Formula  Symmetry  Functional  Result
CaSb2Te4  R-3m  r2SCAN+rVV10  unit cell volume (hexagonal axes, Z = 3) 694.0 Å³
Mn₂Co₄GeSb  R3̄m, No. 166  PET-OMat-S (machine-learned potential)  cell volume V (hexagonal axes) 304.6 Å³; number of atoms in the cell 24
TaNbWMo  P4mm, No. 99  PBEsol  cell volume V 65.54 Å³; number of formula units Z 1; volume per atom 16.38 Å³
PdCu₄Au  P2₁/m, No. 11  r2SCAN  cell volume 157.0 Å³; number of atoms in the cell 12; volume per atom 13.08 Å³
V₂MnSn₅Si  C2, No. 5  PBEsol  volume of the unit cell (18 atoms) 325.0 Å³; volume per atom 18.06 Å³
matlockite-type CaFCl  -  SevenNet-l3i5 (machine-learned potential)  unit-cell volume (Z = 2) 106.7 Å³
diamond cubic Si  Fd3̄m, No. 227  PET-OMat-S (machine-learned potential)  volume of the unit cell 163.3 Å³; number of atoms in the cell 8
Li₈Mg₄₈Sc₇GaO₆₄  I4/mmm, No. 139  r2SCAN  volume of the unit cell (256 atoms) 2386 Å³